Simulation summary

LaMg3Ga2 (Immm, no. 71) by DFT-r2SCAN -> mean interband ε2 from 800 to 2500 nm 37
La2Al3 (Cmce) by DFT-r2SCAN -> mean interband ε2 from 800 to 2500 nm 33
Zr3Ir2PtZn3 (P-62m, no. 189) by DFT-r2SCAN -> mean interband ε2 from 800 to 2500 nm 41
La2NiCu3Si4 (P-4m2, no. 115) by DFT-r2SCAN -> mean interband ε2 from 800 to 2500 nm 17
Sc5Si2Bi2 (Cmce, no. 64) by DFT-r2SCAN -> mean interband ε2 from 800 to 2500 nm 23
Sc3HfSb4 (Cmmm, no. 65) by r²SCAN+rVV10 -> mean interband ε2 from 800 to 2500 nm 11
thulium dihydride (Fm-3m, no. 225) by DFT-r2SCAN -> mean interband ε2 from 800 to 2500 nm 0.00
MgHf3Mn2 (P4/mmm, no. 123) by DFT-r2SCAN -> mean interband ε2 from 800 to 2500 nm 36